Li2TaNbS6 [R3]
functional: MACE-MPA-0 (machine-learned potential)
volume of the unit cell (hexagonal axes): 600.1 Å³
number of atoms in the cell: 30

Lu3Ge4 [Cmcm]
functional: DFT-r2SCAN
unit cell volume: 577.9 Å³
number of atoms in the cell: 28